Simulation summary

According to DFT-r2SCAN, La₃Cu₃Au (Imm2, #44) has a bulk modulus of 55.4 GPa.